CFe2GeSc (space group #63) by DFT (r2SCAN) -> bulk modulus B 144 GPa
AlLuO3 (space group #140) by hybrid DFT (HSE06) -> calculated band gap 5.7 eV
Cs2RbFeCl6 (space group Fm-3m) by r2SCAN+U+rVV10 -> E above hull 24 meV per atom, D_calc 3.23 g/cc
AsCuLi2 (space group #194) by r2SCAN with spin–orbit coupling (remark: The undoped crystal's own electrons and holes change the coefficient by 10 μV/K or more up to 10²¹ per cm³ at 300 K, up to 10²¹ at 600 K and up to 10²¹ at 900 K, and the second set's often at heavier doping and lower temperature too. Those values hang on the overlap, and on giving electrons and holes the same relaxation time. r2SCAN can close a real gap. HSE06 gives these bands no gap) -> Seebeck coefficient S (undoped, DOS scattering, 300 K) 16 uV/K, Seebeck coefficient S (undoped, DOS scattering, 600 K) -1 uV/K, Seebeck coefficient S (undoped, DOS scattering, 900 K) -12 uV/K
ordered In0.25Ga0.75Sb (space group #215), neutral vacant Sb site, Sb-rich regime by r2SCAN+rVV10 -> unrelaxed E_form 3.47 eV
Al3Sc12Y (space group #123) by DFT (r2SCAN) -> formation enthalpy -0.2 eV per atom
B2Ir5MnSc2 (space group #127) by DFT (r2SCAN) -> density of states at the Fermi level 0.28 per eV per atom
MgO5Sn2 (space group #63) by DD-r2SCANH with spin-orbit coupling -> calculated band gap 5.0 eV
Ba2CrS4 (space group #62) by r2SCAN+rVV10 -> E above hull 25 meV per atom, cohesive energy 4.71 eV per atom, D_calc 4.14 g/cc
monoclinic AlNbO4, H in an interstitial position by r2SCAN with HSE06 band edges -> (0/+) thermodynamic transition level above the valence band edge 3.68 eV, (0/+) thermodynamic transition level below the conduction band edge 1.00 eV
HfMnO6Ta (space group #102) by r2SCAN+U -> cell volume per atom 12 Å3/atom
Ir(111) on CaZrO3(001) (orthorhombic perovskite structure) by r2SCAN+rVV10 (remark: this method failed a lab check: a work of adhesion's change between two substrates) -> work of separation 1.57 J/m², W_ad (capped at 2γ_metal) 1.57 J/m², Young's contact angle 117 degrees
PuRh2 (110) surface (space group #227), top layer a half-occupied layer of Rh, then PuRh, Rh, PuRh, Rh, PuRh, Rh and PuRh by DFT (r2SCAN) -> local magnetic moment of the topmost Pu atoms 4.73 Bohr magnetons
LuO4S5U4 (space group #139) by DFT (r2SCAN) -> number of electrons in occupied 5f states per U atom 2.8, DOS-weighted average of E − E_F over occupied U 5f states -1.31 eV, number of electrons in occupied 2p states per O atom 4.6, DOS-weighted average of E − E_F over occupied O 2p states -5.54 eV, number of electrons in occupied 3p states per S atom 4.6, DOS-weighted average of E − E_F over occupied S 3p states -3.66 eV
BNi2Rh3Ti3 (space group #189) by vdW-DF2 -> formation enthalpy -0.6 eV per atom
GeSi2Te6 (space group #15) by r2SCAN+rVV10 -> formation enthalpy 0.0 eV per atom
OsAsP (space group P2/m) by an optimally tuned hybrid with spin-orbit coupling -> calculated band gap 0.9 eV
cubic Fe3O4, 20 GPa by r2SCAN+rVV10 (remark: doubtful: the run may have ended in a false, metastable or unconverged electronic or spin state) -> highest spin magnetic moment among all atomic sites 3.925 Bohr magnetons [measured: Fe3O4 (Fd-3m) at ambient pressure: ordered moment = 3.7 μB (powder, for Fe, 298 K, B (octahedral) site, room temperature uncertain)]
KTbS2(10-14)/GaAs(110) by r2SCAN+rVV10 -> work of separation 0.535 J/m², d_min (film–substrate) 2.43 angstrom, interface dipole -1.35 eV
MgRhScSn (space group #216) by DFT (r2SCAN) -> number of electrons in occupied 3d states per Sc atom 2.1, DOS-weighted average of E − E_VBM over occupied Sc 3d states -1.88 eV, number of electrons in occupied 4d states per Rh atom 8.5, DOS-weighted average of E − E_VBM over occupied Rh 4d states -2.48 eV, number of electrons in occupied 5s states per Sn atom 1.4, DOS-weighted average of E − E_VBM over occupied Sn 5s states -8.49 eV
Al2Bi3O9Sc (space group #12) by DFT (PBEsol) -> formation enthalpy -2.1 eV per atom
AlInS3 (space group #36) by r2SCAN and r2SCAN+rVV10 (remark: signs depend on the cell's orientation) -> electro-optic tensor element r33 -2.19 pm/V, electro-optic tensor element r23 0.73 pm/V, electro-optic tensor element r51 0.45 pm/V, electro-optic tensor element r13 -0.35 pm/V, electro-optic tensor element r42 0.20 pm/V
C2N2Te3 (space group #62) by HSE06+D3(BJ) -> formation enthalpy 0.6 eV per atom
Ra2BiNbO6 (space group R-3) by DFT (r2SCAN) -> E above hull 0.0 meV per atom, cohesive energy 5.51 eV per atom, D_calc 8.65 g/cc, SOC-corrected formation energy -2.585 eV per atom